- NaBaTa2O6 in C2/m: HSE12s density of states within about 0.4 eV of the Fermi energy 0.154 states/eV per atom
- Sc₆SnTe₄S in C2/m: DFT-PBEsol density of states within about 0.4 eV of the Fermi energy 0.530 states/eV per atom, shear modulus (VRH average) 37.41 GPa, Young's modulus (Voigt–Reuss–Hill average) 95.54 GPa, Voigt-Reuss-Hill Poisson ratio ν_VRH 0.277, isotropic aggregate VP 4.668 km s⁻¹, isotropic aggregate VS 2.593 km s⁻¹
- CsNbN₂ in Fd3̄m: DFT-r2SCAN energy above the hull (EAH) 9 meV per atom, energy of cohesion 5.18 eV/atom, density 4.79 g/cc
- MnPd6Te in P4/mmm: DFT-r2SCAN magnitude of ms(Mn) with SOC 4.24 Bohr magnetons
- Ta2Nb3VAsP5 in Cm: DFT-HSE06 (remark: doubtful: it includes the strain energy of another functional's geometry) energy of mixing ΔE_mix (reference states: Ta₂Nb₄AsP₅ and Ta₂V₄AsP₅, both in space group Cm) 17.59 meV per atom
- Sr₆NiPd in P3̄1c: DFT-r2SCAN volume dependence of the magnetic moment, ∂ln m/∂ln V 1.68, hydrostatic bulk modulus 18.0 GPa
- Hf2ZrTiO8 in Cmm2, -2.4% biaxial strain in the (001) plane: DFT-HSE06 calculated minimum direct band gap 4.420 eV, energy relative to the unstrained structure 17.09 meV per atom, mean in-plane stress (negative in compression) -9.737 GPa
- BaAg₂BiP in P4/nmm: r2SCAN+rVV10 occupation n_5p per Ba atom 6.0, DOS-weighted average of E − EF over occupied Ba 5p states -13.71 eV, occupation n_4d per Ag atom 9.8, DOS-weighted average of E − EF over occupied Ag 4d states -4.88 eV, occupation n_6s per Bi atom 1.9, DOS-weighted average of E − EF over occupied Bi 6s states -11.02 eV
- Zr₄TaRu₅ in P4/mmm, 99Ru nuclear gamma resonance (NGR) spectrum: DFT-r2SCAN mean isomer shift δ with respect to metallic ruthenium -0.05 mm/s
- GdAu in Cmcm: DFT-r2SCAN unscreened free-carrier plasma energy ħω_p 3.60 eV, smallest principal value of unscreened ħω_p 3.44 eV, position of the lowest plasmon resonance 12.87 eV, plasmonic FOM (−Re ε/Im ε) at 633 nm 0.55, solar-weighted absorptance of an optically thick sample 39 %, daylight transmittance of a 10 nm film 35 %
- Sn₄HfS₄Se₆ in P3m1: PET-OMAD-S+D3(BJ) (machine-learned potential) shear modulus (VRH average) 24.07 GPa, Young's modulus (Voigt–Reuss–Hill average) 60.82 GPa, single-crystal elastic constant C11 117.9 GPa, single-crystal elastic constant C12 34.74 GPa, single-crystal elastic constant C13 23.95 GPa, single-crystal elastic constant C33 40.65 GPa
- La₂Pt₂Ag₃ in C2/m: DFT-r2SCAN plasma frequency 3.67 eV, Fermi-surface rms average of vF 5.15 ×10⁵ m/s, ρ0 × λ 19.9 ×10⁻¹⁶ Ω m², smallest principal plasma frequency 2.93 eV, largest principal value of ωp 4.17 eV, ρ0λ along the best axis 15.6 ×10⁻¹⁶ Ω m²